DFT results

formula  space group  functional  result
CuPtZr3Hf3  R3, #146  LDA  unit cell volume (hexagonal axes, 24 atoms) 446.3 Å³
InZrC2  P2/m, #10  PET-OMAD-S (machine-learned potential)  unit cell volume 158.3 Å³; number of atoms in the cell 12
SnLi8O6  P6_3cm, #185  rigid-ion Morse (force field)  unit cell volume 303.0 Å³; number of formula units Z 2; volume per atom 10.10 Å³
SnZr3GeC3  R3m, #160  PBE  unit cell volume (hexagonal axes) 430.2 Å³; number of formula units Z 3
Fe3MnNi4  I4/mmm, #139  SevenNet-0 (machine-learned potential)  unit cell volume (Z = 2) 183.3 Å³
BaGe4O9  P321, #150  r²SCAN  unit cell volume 558.8 Å³; number of atoms in the cell 42
In3NAs2  P3m1, #156  SevenNet-l3i5 (machine-learned potential)  unit cell volume 146.3 Å³; number of atoms in the cell 6
HfNa2I6  I4/m, #87  r2SCAN+rVV10  unit cell volume 717.8 Å³; number of formula units Z 2